r²SCAN predicts that tetragonal SrCaIr2N2 in P-4m2 has a Ca quadrupolar coupling magnitude of 0.383 MHz, a highest pure quadrupole resonance frequency of calcium of 0.082 MHz, an EFG tensor eigenvalue Vzz for N of -4.89 ×10²¹ V/m², an asymmetry parameter of the electric field gradient at N of 0.01, a N quadrupolar coupling magnitude of 2.42 MHz and a highest pure quadrupole resonance frequency of nitrogen of 1.82 MHz.
r²SCAN gives hexagonal Sr3VN3 in P63/m a V quadrupolar coupling magnitude of 16.2 MHz, a highest pure quadrupole resonance frequency of vanadium of 3.47 MHz, an EFG tensor eigenvalue Vzz for N of 2.80 ×10²¹ V/m², an asymmetry parameter of the electric field gradient at N of 0.76, a N quadrupolar coupling magnitude of 1.38 MHz and a highest pure quadrupole resonance frequency of nitrogen of 1.30 MHz.